With r2SCAN, we obtain for Ti4Nb4Al (Fmmm) a shear elastic modulus of 28.8 GPa, an elastic modulus of 80.2 GPa, a Poisson ratio of 0.39, a D_calc of 6.19 g/cm3, a bulk modulus B of 126 GPa and a universal elastic anisotropy index of 1.0.

With r2SCAN, we obtain for orthorhombic Fe3Rh2Pt3 (Immm) a shear elastic modulus of 84.2 GPa, an elastic modulus of 224 GPa, a Poisson ratio of 0.33, a D_calc of 14.2 g/cm3, a bulk modulus B of 219 GPa and a universal elastic anisotropy index of 0.75.